Calculated properties

optB88-vdW run on TiNiGeSi (Pmn2_1) finished: cell volume = 115.0 Å³, number of formula units Z = 2
r2SCAN+rVV10 run on Ba2NiGa (Amm2) finished: cell volume = 248.6 Å³, number of formula units Z = 2, volume per atom = 31.07 Å³